Simulation summary

| crystal | symmetry | functional | result |
|---|---|---|---|
| Pb3HgTe4 | P4/mmm | vdW-DF | conventional cell volume 294.5 Å³; number of atoms in the cell 8 |
| BiTaSe4 | Cmmm, orthorhombic | DFT-PBEsol | unit-cell volume 329.9 Å³; number of formula units Z 2 |
| InAlTe2 | I4/mcm, tetragonal | SG4 | unit cell volume 449.2 Å³; number of formula units Z 4 |
| Rb3CoNi2F9 | P6_3/mmc, hexagonal | PBE+U | cell volume (Z = 2) 446.4 Å³ |
| Ca3GeO | Imma, orthorhombic | MACE-MPA-0 (machine-learned potential) | conventional cell volume (Z = 4) 434.5 Å³ |
| ThCr2Si2-type KNi2Se2 | - | DFT-PBE | conventional cell volume 205.7 Å³; number of atoms in the cell 10 |
| Zr3Pt3ZnAl2 | Amm2 | DFT (r2SCAN) | conventional cell volume 317.5 Å³; number of formula units Z 2 |
| AuBiZr2O6 | P4/mmm, tetragonal | DFT-PBE | volume of the unit cell (Z = 1) 140.5 Å³ |
| EuPt2Al2 | I4/mmm | DFT (r2SCAN) | unit cell volume 192.4 Å³; number of atoms in the cell 10 |
| CeB2C2 | P4/mbm | DFT-PBE | conventional cell volume 109.1 Å³; number of atoms in the cell 10; volume per atom 10.91 Å³ |
| Rb2HgU3S8 | Cm, monoclinic | r²SCAN+rVV10 | volume of the conventional unit cell 877.5 Å³; number of atoms in the cell 28; volume per atom 31.34 Å³ |
| TiCuSb | I4/mmm, tetragonal | DFT (r2SCAN) | unit cell volume 206.9 Å³; number of formula units Z 4 |
| CoAu4Al4 | Cmmm, orthorhombic | DFT (r2SCAN) | unit cell volume (18 atoms) 284.8 Å³; volume per atom 15.82 Å³ |
| HfZr3O2 | C2/m, monoclinic | DFT (r2SCAN) | volume of the unit cell 377.5 Å³; number of formula units Z 4 |
| Li2FeBr4 | Cmmm, orthorhombic | r²SCAN+U | unit cell volume (14 atoms) 328.3 Å³; volume per atom 23.45 Å³ |
| Pb2AsI | R-3m, rhombohedral | DFT (r2SCAN) | unit cell volume (hexagonal axes) 400.1 Å³; number of formula units Z 3 |